DFT results

[r2SCAN] SrHfO3 in P4/mbm: net moment = 0.00 μB/formula unit